r2SCAN meta-GGA gives Ba4PtSe3 [Pm-3m] an electronic dielectric constant of 5.76. r2SCAN meta-GGA predicts that monoclinic AlNaO4Si [Pc, monoclinic] has an electronic dielectric constant of 2.31. r2SCAN meta-GGA gives trigonal lead chlorofluoride [P31m, trigonal] an electronic dielectric constant of 4.43. r2SCAN meta-GGA predicts that monoclinic BrCl2La [P21/m, monoclinic] has an electronic dielectric constant of 3.83. r2SCAN meta-GGA predicts that monoclinic F5Lu2O4Re [C2/c, monoclinic] has an electronic dielectric constant of 2.50, a min ω_opt(Γ) of -73 1/cm and a highest zone-centre vibrational frequency including the LO shift of 1023 1/cm. HSE06 hybrid DFT predicts that rhombohedral C2InLiO6 [R-3, rhombohedral] has an electronic dielectric constant of 2.85, a min ω_opt(Γ) of 161 1/cm and a highest zone-centre vibrational frequency including the LO shift of 1625 1/cm. r2SCAN meta-GGA predicts that monoclinic Cl2O11Te6 [P21, monoclinic] has an electronic dielectric constant of 4.44, a min ω_opt(Γ) of 28 1/cm, a highest zone-centre vibrational frequency including the LO shift of 816 1/cm and a smallest principal static dielectric constant of 12.20. r2SCAN meta-GGA predicts that hexagonal CsO2Y [P63/mmc, hexagonal] has an electronic dielectric constant of 3.81, a min ω_opt(Γ) of 44 1/cm and a highest zone-centre vibrational frequency including the LO shift of 498 1/cm. DFT (PBEsol) gives monoclinic F3LiNa2 [C2/m, monoclinic] an electronic dielectric constant of 1.95, a min ω_opt(Γ) of 138 1/cm, a highest zone-centre vibrational frequency including the LO shift of 497 1/cm and a vibrational frequency of lithium moving in phase with its own copies of 297 1/cm. r2SCAN meta-GGA gives orthorhombic Nd2O5Se2Ti2 [Cmmm, orthorhombic] an electronic dielectric constant of 5.79, a wavenumber of the softest optical phonon of 30 1/cm, a highest zone-centre vibrational frequency including the LO shift of 1020 1/cm, a maximum principal refractive index n_max of 2.49 and a largest principal value of Z*(Ti) of 6.38 e. r2SCAN meta-GGA predicts that wollastonite (CaSiO3) [P-1] has an electronic dielectric constant of 2.71, a min ω_opt(Γ) of 81 1/cm and a highest zone-centre vibrational frequency including the LO shift of 1135 1/cm. r2SCAN meta-GGA predicts that LiHgS [I4/mmm] has an electronic dielectric constant of 3.96, a min ω_opt(Γ) of 41 1/cm and a highest zone-centre vibrational frequency including the LO shift of 424 1/cm.